Calculations on amorphous Al₀.₇₅Ge₀.₂Zr₀.₀₅O₁.₆₂₅ with r2SCAN meta-GGA (remark: a learned potential made the glass) yield a static dielectric constant of 9.406.
With r2SCAN meta-GGA, we obtain for amorphous Hf₀.₄₆Al₀.₂₉Sc₀.₁₃Si₀.₁₂O₁.₇₉ (remark: a learned potential made the glass) a static dielectric constant of 13.098.